DFT results

Calculations on L21 MnCo₂Al with PET-OMat-S (machine-learned potential) yield a conventional cell volume of 183.7 Å³, a number of atoms in the cell of 16 and a volume per atom of 11.48 Å³.

Calculations on Y₆AsP₄Bi (C2/m) with r2SCAN yield a conventional cell volume (24 atoms) of 589.5 Å³.

Calculations on ScMgB₄ (P6/mmm) with r2SCAN yield a conventional cell volume (6 atoms) of 58.98 Å³ and a volume per atom of 9.830 Å³.

With r2SCAN+rVV10, we obtain for C₁₄H₁₃N₃O₇Zn (P1̄) a conventional cell volume of 729.6 Å³ and a number of atoms in the cell of 76.